Calculated properties

formula; symmetry; functional; local magnetic moment on Mn [μ_B]; local magnetic moment on Br [μ_B]
MnAg3Br2F6; C2/m; r2SCAN+U; 2.52; -0.11